{"compound": "Cu3TaTe3Se", "space_group": "R3m", "system": "(11-20) surface, ending in Te over half a plane of Cu and CuTaTeSe, from the bulk band edges", "method": "HSE06", "surface ionization energy [eV]": 4.7}